CdCaPH (R-3m) was studied in DFT-PBEsol, where its lowest optical-branch frequency at the BZ center (negative for an imaginary mode) equals 72.91 cm⁻¹.
Within DFT-r2SCAN, NbCoRhCu intermetallic (F-43m) is found to have a real dielectric function ε1(633 nm) of 7.2 and an Im(ε) at 633 nm of 30.
Within vdW-DF3-opt1, MoRu2Al6 (Fmmm) (remark: doubtful: it includes the strain energy of another functional's geometry) is found to have a formation energy from the elements of -0.45 eV per atom.
NiCs₂BrCl₅ (I4mm) (+1.2% biaxial strain in the (001) plane) was studied in DFT-PBEsol (remark: doubtful), where its direction-averaged hole mass mh (harmonic mean) equals 1.522 m₀.
a ZnGa₂Te₄(100)/BaZrN₂(001) junction was studied in r2SCAN+rVV10 with HSE06 band edges, where its valence-band edge of ZnGa₂Te₄ above that of BaZrN₂ equals 0.29 eV and its conduction-band edge of ZnGa₂Te₄ above that of BaZrN₂ equals -0.15 eV.
Within r2SCAN+rVV10, the actinium arsenide AcAs (Fm-3m) is found to have a calculated E_gap of 0.29 eV.
Within PBE0, the C-Ca pair (C_O–Ca_Hf) in baddeleyite-type hafnium oxide (remark: the host may rearrange around C_O–Ca_Hf(+4)) is found to have a trap level Et − Ev (4+/2+) of 2.86 eV.
Within DFT-r2SCAN, Pd6AuSn (C2/m) is found to have a real dielectric function ε1(633 nm) of -8.6 and an Im(ε) at 633 nm of 20.
Within r2SCAN+rVV10 with HSE06 band edges, the H interstitial (Hᵢ) in antimonselite (antimony selenide) (in the growth that favours it most) (remark: further charges may be stable; The perfect crystal gains by a distortion that a defect or a carrier set off in another calculation, so it is probably unstable at 0 K, and these numbers are for the undistorted form) is found to have a formation energy ΔEf with the Fermi level at the center of the bandgap of 0.88 eV.
Interstitial Bi in Bi2Mg4O9 (P-3c1) was studied in r2SCAN with HSE06 band edges (remark: further charges may be stable), where its trap level Et − Ev (4+/3+) equals 0.80 eV, its trap depth Ec − Et (4+/3+) equals 2.04 eV, its trap level Et − Ev (3+/2+) equals 1.77 eV, its trap depth Ec − Et (3+/2+) equals 1.08 eV, its trap level Et − Ev (2+/+) equals 2.38 eV and its trap depth Ec − Et (2+/+) equals 0.47 eV.
Within DFT-r2SCAN, the (011) facet of TbNaP₂S₆ (P-1) (top layer S, then Na) (remark: 4f levels left out) is found to have a mean in-plane tensile surface stress of 0.2 N/m.
Within DFT-HSE06, the (111) facet of rocksalt chromium nitride (top layer a half layer of Cr, then N, from the bulk band edges) is found to have a conduction band minimum below the vacuum level of 2.63 eV.